Pt2CuAg (R-3m)
functional: r2SCAN
bulk modulus: 196 GPa